First-principles data

compound	space group	system	functional	remark	result
MoN	P6_3/mmc, #194	dilute solid solution of copper	r2SCAN	it replaces Mo	heat of solution at saturation 1.07 eV; change of volume -0.7 Å³ per solute atom
Zr2Ni2SnSb	I-42d	-	r2SCAN	-	states at Fermi level with spin-orbit coupling 0.41 per eV per atom
SbSeCl	P63mc	-	HSE06+D3(BJ)	-	calculated band gap 1.36 eV
BaBiAlS4	P21/m	-	r2SCAN + SOC	-	undoped Seebeck coefficient (900 K) 450 μV/K